| compound | space group | theory | result |
|---|---|---|---|
| sinoite (Si2ON2) | - | optB86b-vdW | M_tot per f.u. 0.00 Bohr magnetons |
| TlAl3Mo3O11 | P6_3mc | r²SCAN | net moment 0.00 μB/formula unit |
| LiV3O8 | P2_1/m | r2SCAN+rVV10 | total magnetic moment per formula unit 0.00 μB |
| ScMn2Sb2 | P-3m1 | PW91 | magnetic moment per formula unit 0.00 μB |